DFT results

ordered Mg2Sn0.5Ge0.5 [R-3m, no. 166], holes by HSE06 with spin–orbit coupling => highest power factor over relaxation time (with a coefficient of at least 100 microvolt per K, 300 K) 4.6 ×10¹⁰ W/(m K² s), highest power factor over relaxation time (with a coefficient of at least 100 microvolt per K, 600 K) 22 ×10¹⁰ W/(m K² s), highest power factor over relaxation time (with a coefficient of at least 100 microvolt per K, 900 K) 45 ×10¹⁰ W/(m K² s)
K2O(111) on top of Pd3P2S8(0001) by r2SCAN+rVV10 => work of separation 0.619 J/m², shortest distance across 1.66 Å, interface dipole -3.44 eV